Calculated properties

Task: estimate the DFT (r2SCAN) result for NaAgGeS3 in Cc, No. 9.
Answer: bulk modulus B 41 GPa

Q: What does DFT (LDA) give for Ti3Ga2 in P4/mbm, No. 127?
A: The bulk modulus B is 139 GPa.